r²SCAN+rVV10 predicts that amorphous La<sub>0.8</sub>Ti<sub>0.2</sub>O<sub>1.6</sub> (remark: a learned potential made the glass) has a mass density of 5.90 g/cc.